{"formula": "GaSb/In0.6875Ga0.3125As0.4375Sb0.5625 on GaSb(001)", "xc": "HSE06 + spin-orbit coupling", "conduction band offset of In0.6875Ga0.3125As0.4375Sb0.5625 with respect to GaSb [eV]": -0.573, "valence band offset of GaSb with respect to In0.6875Ga0.3125As0.4375Sb0.5625 [eV]": 0.117, "calculated bandgap of GaSb [eV]": 0.589, "calculated bandgap of In0.6875Ga0.3125As0.4375Sb0.5625 [eV]": 0.133}
{"formula": "HfP2Ta3", "sg": "I4mm, #107", "xc": "WC", "density of states N(E) averaged over approximately EF ± 0.2 eV [states/eV per atom]": 0.539}
{"formula": "NaTaO2", "sg": "P63/mmc", "xc": "DFT-r2SCAN", "me* [m₀]": 1.10}
{"formula": "skutterudite Co2Ge3Te3", "sg": "R-3", "case": "As on Te's site, site 18f at 0.05 0.6 0.6, in the growth that favours it most", "xc": "r²SCAN with HSE06 band edges", "remark": "further charges may be stable", "midgap formation energy [eV]": 0.19}
{"formula": "AlC2Ti2V", "sg": "P3m1, #156", "xc": "DFT-r2SCAN", "density of states N(E) averaged over approximately EF ± 0.4 eV [states/eV per atom]": 0.357}
{"formula": "perovskite calcium ferrate(IV)", "sg": "Pnma, #62", "xc": "DFT-r2SCAN", "mean atomic volume [Å3/atom]": 10.6}
{"formula": "Al4Cu15Sn", "sg": "P4/mmm, #123", "xc": "DFT-r2SCAN", "unscreened plasma frequency [eV]": 7.52, "√⟨v_F²⟩ [×10⁵ m/s]": 9.99, "interconnect figure of merit ρλ [×10⁻¹⁶ Ω m²]": 9.01, "plasma frequency along the direction where it is lowest [eV]": 6.75, "max. plasma freq. [eV]": 7.87, "ρλ along the most favorable axis [×10⁻¹⁶ Ω m²]": 8.38}
{"formula": "AsBi2NZn6", "sg": "Fm-3m, #225", "xc": "vdW-DF2", "mean atomic volume [Å3/atom]": 22.5}
{"formula": "LaPd8In2", "sg": "C2/m", "xc": "DFT-r2SCAN", "⟨ε2^inter⟩ (800–2500 nm)": 40}
{"formula": "AsBePSi", "sg": "I212121, #24", "case": "O_{P} center, optimal growth conditions for forming the defect", "xc": "r²SCAN with HSE06 band edges", "defect formation energy at the valence band maximum (q = +1) [eV]": 2.31, "defect formation energy at the valence band maximum (q = -1) [eV]": 4.63, "defect formation energy at the valence band maximum (q = -2) [eV]": 7.04}
{"formula": "CoGaIrSc", "sg": "F-43m, #216", "xc": "DFT-r2SCAN", "formation energy [eV/atom]": -0.63}
{"formula": "rutile germanium dioxide", "sg": "P42/mnm, #136", "case": "Va_{O} center", "xc": "DFT-HSE06", "metastable E(2+/+) - E_VBM [eV]": 2.74, "metastable E_CBM - E(2+/+) [eV]": 1.00, "metastable E(+/0) - E_VBM [eV]": 2.52, "metastable E_CBM - E(+/0) [eV]": 1.22}